Simulation summary

Task: estimate the PBEsol+SOC result for GdSb2O4Cl (P4/mmm, no. 123) (remark: other calculations of this phase find no net moment).
Answer: magnetic moment 6.95 μB/formula unit

Q: What does PBEsol give for ThGd (Pm-3m, no. 221) (remark: not the ground state)?
A: The total spin moment per formula unit is 7.14 μB.

Q: What does LDA give for CdI2-type MnI2 (remark: in its own antiferromagnetic order)?
A: The magnetic moment is 0.00 μB per formula unit.

Task: estimate the HSE06 result for BaGd2NiO5 (Immm) (remark: other calculations of this phase find no net moment).
Answer: net magnetic moment 16.00 μB/formula unit

Q: What does vdW-DF give for CoCrS2Br2 (P2_1/m, no. 11) (remark: another spin order may be lower)?
A: The magnetic moment is 3.0 μB/formula unit.

Task: estimate the r2SCAN result for Rb4OF2 (Cmmm, no. 65).
Answer: net magnetic moment 0.00 μB/formula unit

Q: What does LDA+SOC give for TaFeIrAl (F-43m, no. 216) (remark: other calculations of this phase find no net moment)?
A: The net magnetic moment is 0.97 μB per formula unit.

Task: estimate the r2SCAN result for Sc3ZrCo8 (R3m).
Answer: net magnetic moment per formula unit 7.98 μB

Task: estimate the r2SCAN result for BaCa3Se4 (P-3m1).
Answer: net magnetic moment 0.00 μB per formula unit

Q: What does r2SCAN give for InCrO3 (Pnma, no. 62) (remark: not the ground state)?
A: The magnetic moment is 3.0 μB/formula unit.

Task: estimate the B1WC result for GdRbS2 (R-3m, no. 166) (remark: other calculations of this phase find no net moment).
Answer: magnetic moment per formula unit 7.0 μB

Q: What does HSE06 give for zircon-type PrVO4 (remark: 4f moments left out)?
A: The magnetic moment is 0.00 μB per formula unit.